Calculated properties

r2SCAN+D3(BJ) gives N2O in Pnma a volume of the conventional unit cell of 172.7 Å³ and a number of atoms in the cell of 12. r2SCAN gives ScSiCl in P4/nmm a volume of the conventional unit cell of 115.0 Å³, a number of atoms in the cell of 6 and a volume per atom of 19.17 Å³. PBEsol predicts that Pb2Cd3SeTe4 in I4mm has a volume of the conventional unit cell (20 atoms) of 575.7 Å³. PBE predicts that ZnGeAl in P4mm has a volume of the conventional unit cell (3 atoms) of 54.77 Å³. r2SCAN+D3(BJ) predicts that NbWS4 in Cm has a volume of the conventional unit cell (12 atoms) of 221.9 Å³. r2SCAN gives BaZnF4 in I41/a a volume of the conventional unit cell (24 atoms) of 398.9 Å³. LDA+U gives LiNbO2 in P63/mmc a volume of the conventional unit cell of 73.11 Å³ and a number of formula units Z of 2. PBE+D3(BJ) gives Mo2SSe3 in Pmn21 a volume of the conventional unit cell (12 atoms) of 229.5 Å³. GAM gives FeNiAl2 in P4/mmm a volume of the conventional unit cell of 47.28 Å³ and a number of atoms in the cell of 4. HSE06 gives Cd2Ge2AsP3 in C2 a volume of the conventional unit cell of 370.6 Å³ and a number of atoms in the cell of 16. PBE predicts that Al3GaAs4 in P-43m has a volume of the conventional unit cell of 188.8 Å³ and a number of formula units Z of 1. HSE06 predicts that NbVO4 in Pmn2_1 has a volume of the conventional unit cell of 147.7 Å³ and a number of formula units Z of 2. HISS gives VCu7 in Fm-3m a volume of the conventional unit cell of 405.7 Å³ and a number of atoms in the cell of 32. r2SCAN+rVV10 predicts that NaInTe2 in I4/mcm has a volume of the conventional unit cell (16 atoms) of 494.2 Å³. rSCAN predicts that Hf6PtAl2 in P-62m has a volume of the conventional unit cell (Z = 1) of 180.1 Å³. r2SCAN+rVV10 predicts that La2Sn2O7 in Fd-3m has a volume of the conventional unit cell of 1225 Å³ and a number of formula units Z of 8. rev-vdW-DF2 predicts that Sn4As3Te in R-3m has a volume of the conventional unit cell (hexagonal axes, 24 atoms) of 621.4 Å³. r2SCAN+D3(BJ)+SOC predicts that Au5Zn3 in P4/mmm has a volume of the conventional unit cell (Z = 1) of 125.6 Å³. PET-MAD-S 1.6 (machine-learned potential) predicts that CsRbCl2 in R-3m has a volume of the conventional unit cell (hexagonal axes) of 471.6 Å³ and a number of formula units Z of 3. PET-OMat-S (machine-learned potential) predicts that In3As2Sb in P3m1 has a volume of the conventional unit cell of 382.9 Å³ and a number of atoms in the cell of 12. r2SCAN predicts that V2Ga3 in P-1 has a volume of the conventional unit cell (Z = 1) of 71.44 Å³ and a volume per atom of 14.29 Å³. LDA predicts that HfZr3C4 in Cmmm has a volume of the conventional unit cell of 197.0 Å³ and a number of formula units Z of 2. PET-OMat-S (machine-learned potential) gives Pb2SnZnSe4 in Pm a volume of the conventional unit cell of 267.3 Å³ and a number of atoms in the cell of 8. MACE-MPA-0 (machine-learned potential) gives Li3PO4 in P-43m a volume of the conventional unit cell (8 atoms) of 80.74 Å³.